First-principles data

Q: What does DFT-PBEsol give for rhenium diboride (space group R-3m, No. 166)?
A: The ρλ along the c-axis is 12.67 10⁻¹⁶ Ω m².

Task: estimate the DFT-r2SCAN result for AuCu3-type ScGa3 (under biaxial strain of -0.75% in the (111) plane).
Answer: ρλ along the c-axis 8.913 10⁻¹⁶ Ω m², E(ε) − E(0) 1.024 meV per atom and average in-plane stress (tensile positive) -1.191 GPa